Computed values

formula & space group & case & functional & remark & energy relative to the ferromagnetic start [meV per Cr atom] \\
\hline
Zn$_{3}$CrSe$_{4}$ & P$\bar{4}$3m & non-spin-polarized & DFT (r2SCAN) & doubtful: it includes the strain energy of another functional's geometry & 2229 \\